| compound | space group | theory | phonon-limited resistivity at 300 K along the best direction [μΩ cm] | mean spin polarisation of a current that phonons alone scatter [%] | size of the mean spin polarisation of a current that phonons alone scatter [%] | largest spin polarisation along any direction of a current that phonons alone scatter [%] |
|---|---|---|---|---|---|---|
| CoCu | P4/mmm, tetragonal | DFT-PBEsol | 2.73 | 89 | 89 | 93 |